hexagonal Sn4V6YGe2 (P6/mmm) | r2SCAN | net moment 0.08 μB per atom
monoclinic Pt6PdFe2 (C2/m) | r2SCAN | states at the Fermi level per eV per atom of its element (Fe 3d) 0.67 | states at the Fermi level per eV per atom of its element (Pd 4d) 0.58 | states at the Fermi level per eV per atom of its element (Pt 5d) 0.62
tetragonal SnInLa2 (P4/mmm) | PBEsol | lowest optical phonon at the zone centre (negative if imaginary) 74.07 cm⁻¹
orthorhombic PdZrAs (Pmmn), (001) facet | r2SCAN | surface energy 1.43 J/m²